[r2SCAN meta-GGA] CuTiF6 (copper(II) hexafluorotitanate) [Fm-3m] (remark: another spin order may be lower): magnetic moment = 1.00 μB/formula unit
[optB86b-vdW] Mn2NiAl3 [P4/mmm] (remark: other calculations of this phase find no net moment): magnetic moment = 4.61 μB/formula unit